First-principles data

According to DFT (r2SCAN), Ca2RhAgN in P4/mmm has a cell volume V of 95.69 Å³ and a number of formula units Z of 1. At the OFR2 level, Na3ScO3 in Pm-3m shows a cell volume V (7 atoms) of 88.39 Å³. According to DFT-PBE, MoAl5 in P6322 has a cell volume V of 185.7 Å³, a number of atoms in the cell of 12 and a volume per atom of 15.47 Å³. At the DFT (r2SCAN) level, MgNbPd4 in C2/m shows a cell volume V of 186.4 Å³ and a number of atoms in the cell of 12. According to r2SCAN+rVV10, Cs2SnO2 in P21/c has a cell volume V of 530.6 Å³, a number of atoms in the cell of 20 and a volume per atom of 26.53 Å³. According to DFT (r2SCAN), alpha-Bi2Mo3O12 has a cell volume V of 960.2 Å³, a number of formula units Z of 4 and a volume per atom of 14.12 Å³. At the optB88-vdW level, NaCl-type ZrP shows a cell volume V (8 atoms) of 149.8 Å³. At the MACE-MPA-0 (machine-learned potential) level, ZrTa2Si2 in P4/mbm shows a cell volume V (10 atoms) of 163.9 Å³. According to hybrid DFT (HSE06), Ca2MgPAs in Cmc21 has a cell volume V of 491.6 Å³, a number of atoms in the cell of 20 and a volume per atom of 24.58 Å³. At the r2SCAN+rVV10 level, CuPt-type InAlP2 shows a cell volume V (hexagonal axes) of 274.2 Å³ and a number of formula units Z of 3. At the DFT-PBE level, B2 CoFe in Pm-3m shows a cell volume V of 23.10 Å³ and a number of atoms in the cell of 2. According to PET-OMAD-S (machine-learned potential), Ba2ZrPtO6 in Fm-3m has a cell volume V (Z = 4) of 543.9 Å³. According to rVV10, ZrMoTe4 in Pmmn has a cell volume V of 344.8 Å³ and a number of atoms in the cell of 12. According to hybrid DFT (HSE06), Ba3SiO in R-3c has a cell volume V (hexagonal axes, 30 atoms) of 921.3 Å³. According to MS-PBEl, BeCdZn2Te4 in R3m (remark: doubtful: the cell isn't fully relaxed) has a cell volume V (hexagonal axes) of 691.6 Å³ and a number of atoms in the cell of 24. At the DFT (r2SCAN) level, SrRhIn2Al2 in Pmma shows a cell volume V of 258.8 Å³ and a number of formula units Z of 2. According to PET-MAD-S 1.6 (machine-learned potential), GaAlNSb in P3m1 has a cell volume V of 74.93 Å³, a number of formula units Z of 1 and a volume per atom of 18.73 Å³. At the GFN1-xTB (tight binding) level, Pt shows a cell volume V of 69.25 Å³ and a number of atoms in the cell of 4. At the DFT (r2SCAN) level, ThSi2-type BaGe2 shows a cell volume V (Z = 4) of 338.3 Å³. At the DFT (r2SCAN) level, HfO2 in Pbcn shows a cell volume V of 147.0 Å³, a number of atoms in the cell of 12 and a volume per atom of 12.25 Å³. According to SevenNet-l3i5 (machine-learned potential), Ba4SnF10 in I4/m has a cell volume V (30 atoms) of 596.5 Å³. At the DFT-PBEsol level, Sc2GaN3 in P3m1 shows a cell volume V (Z = 2) of 158.4 Å³. According to PBEsol+D3, RbSrSb in P63/mmc has a cell volume V (6 atoms) of 208.3 Å³. According to DFT (LDA), LiAl2 in Fm-3m has a cell volume V (Z = 4) of 202.6 Å³. According to PET-OMAD-S (machine-learned potential), ordered MgS0.8Se0.2 in I4/mmm has a cell volume V (20 atoms) of 359.5 Å³. According to DFT (r2SCAN), FrCr3S5 in C2/m has a cell volume V (36 atoms) of 740.5 Å³. According to DFT (r2SCAN), In4GeS3 in I4/mmm has a cell volume V (Z = 2) of 354.2 Å³. According to HSE06+D3, AgSbO3 in Fd-3m has a cell volume V of 1065 Å³ and a number of formula units Z of 16. At the PET-OMat-S (machine-learned potential) level, FeCo2NiPd in P-1 shows a cell volume V (Z = 2) of 120.1 Å³. According to DFT (r2SCAN), CuNiO3 in P21/m has a cell volume V (Z = 2) of 100.5 Å³. At the DFT (r2SCAN) level, Ti8IrPt7Ge8 in Pm shows a cell volume V (Z = 1) of 372.5 Å³. At the DFT-PBE level, chalcopyrite-type ZnSiP2 shows a cell volume V of 309.4 Å³, a number of atoms in the cell of 16 and a volume per atom of 19.34 Å³.